Simulation summary

Q: What does Stillinger-Weber (force field) give for CdHgZn3S5 (cadmium mercury zinc sulfide) in R3m?
A: The unit cell volume (hexagonal axes) is 652.2 Å³ and the number of formula units Z is 3.

Task: estimate the GGA-PBE result for LiAlW2O8 (lithium aluminum tungsten oxide) in P2.
Answer: volume of the unit cell 127.1 Å³ and number of atoms in the cell 12

Q: What does r²SCAN give for intermetallic CaMn4Al8 in I4/mmm?
A: The cell volume V (26 atoms) is 415.0 Å³ and the volume per atom is 15.96 Å³.

Task: estimate the MACE-MPA-0 (machine-learned potential) result for HfSi2O6 in C2/c.
Answer: cell volume 466.5 Å³ and number of formula units Z 4

Task: estimate the r²SCAN result for LiAlSn2F12 (lithium aluminum tin fluoride) in R-3.
Answer: cell volume (hexagonal axes, Z = 3) 586.6 Å³

Q: What does DFT-LDA give for LuBiTi2O6 in P4/mmm?
A: The unit cell volume is 114.0 Å³, the number of formula units Z is 1 and the volume per atom is 11.40 Å³.

Task: estimate the r²SCAN result for ScZn2Ge3 (scandium zinc germanide) in P3m1.
Answer: volume of the unit cell 1484 Å³, number of atoms in the cell 78 and volume per atom 19.02 Å³

Q: What does GGA-PBE give for In2NP in R3m?
A: The unit cell volume (hexagonal axes) is 252.1 Å³ and the number of atoms in the cell is 12.

Q: What does DFT-LDA give for intermetallic LiZrPd2 in P6_3/mmc?
A: The volume of the unit cell (8 atoms) is 126.3 Å³ and the volume per atom is 15.79 Å³.

Task: estimate the PET-MAD-S 1.6 (machine-learned potential) result for K3F2Cl in P-3m1.
Answer: unit cell volume (Z = 1) 134.1 Å³

Task: estimate the PBE+D3 result for Y-211 (BaY2CuO5).
Answer: unit cell volume (Z = 4) 491.4 Å³

Q: What does SevenNet-0 (machine-learned potential) give for intermetallic Ni3In4Sn in P4mm?
A: The cell volume is 148.8 Å³, the number of formula units Z is 1 and the volume per atom is 18.59 Å³.

Task: estimate the r2SCAN+rVV10 result for CsLa2Y2Te5 (cesium lanthanum yttrium telluride) in R-3m.
Answer: cell volume (hexagonal axes, Z = 3) 1048 Å³ and volume per atom 34.94 Å³

Q: What does r2SCAN+rVV10 give for SrPtSb (strontium platinum antimonide) in I4_1md?
A: The conventional cell volume (12 atoms) is 317.0 Å³.

Task: estimate the r2SCAN+rVV10 result for TlSbBr6 in C2/c.
Answer: volume of the conventional unit cell 1069 Å³ and number of formula units Z 4

Q: What does GGA-PBEsol give for YbRu2O4 in P2/m?
A: The volume of the conventional unit cell is 169.1 Å³, the number of formula units Z is 2 and the volume per atom is 12.08 Å³.

Q: What does DFT-LDA give for Pb2MgHgS4 (lead magnesium mercury sulfide) in Pmm2?
A: The conventional cell volume is 174.5 Å³ and the number of formula units Z is 1.

Q: What does SevenNet-l3i5 (machine-learned potential) give for Zn2Sc3AlO8 (zinc scandium aluminum oxide) in R-3m?
A: The cell volume (hexagonal axes, 42 atoms) is 487.2 Å³.

Q: What does r2SCAN+rVV10 give for Na2PbI4 (sodium lead iodide) in Cmmm?
A: The unit-cell volume (Z = 2) is 523.2 Å³.

Task: estimate the r²SCAN result for ZrGe2O6 in P-31m.
Answer: cell volume (9 atoms) 94.32 Å³ and volume per atom 10.48 Å³

Q: What does GGA-PBEsol give for Ti4Mn3Pd in P4/mmm?
A: The conventional cell volume (8 atoms) is 106.2 Å³ and the volume per atom is 13.28 Å³.

Q: What does GGA-PBE give for TaTiGe2Si2 in F222?
A: The unit cell volume is 368.1 Å³, the number of formula units Z is 4 and the volume per atom is 15.34 Å³.

Task: estimate the r²SCAN result for ScSbO3 in Pnma.
Answer: conventional cell volume 256.8 Å³ and number of atoms in the cell 20

Task: estimate the GFN1-xTB (tight binding) result for ordered WS0.25Se1.75 in P3m1.
Answer: cell volume (12 atoms) 223.0 Å³

Q: What does r²SCAN give for SrPtGe3 in I4mm?
A: The cell volume (Z = 2) is 205.9 Å³.

Q: What does r²SCAN give for Ca4Au4Bi3As (calcium gold bismuth arsenide) in Imm2?
A: The unit cell volume is 613.8 Å³ and the number of atoms in the cell is 24.

Task: estimate the r2SCAN+rVV10 result for W2MoS6 (tungsten molybdenum sulfide) in P3m1.
Answer: unit cell volume 162.9 Å³ and number of formula units Z 1

Q: What does r²SCAN give for BiGeTaO6 in P312?
A: The volume of the unit cell (9 atoms) is 114.5 Å³.

Q: What does r²SCAN give for intermetallic ZrAuHg4 in P6/mmm?
A: The volume of the unit cell (Z = 1) is 126.1 Å³.

Q: What does GGA-PBEsol give for intermetallic FeZn2 in Cmcm?
A: The volume of the conventional unit cell is 151.4 Å³, the number of formula units Z is 4 and the volume per atom is 12.61 Å³.

Task: estimate the r²SCAN result for CsRbZn2Sb2 in P-3m1.
Answer: unit cell volume 210.6 Å³, number of formula units Z 1 and volume per atom 35.10 Å³

Q: What does r²SCAN give for intermetallic EuRe2Al4 in I4/mmm?
A: The volume of the unit cell is 233.7 Å³ and the number of formula units Z is 2.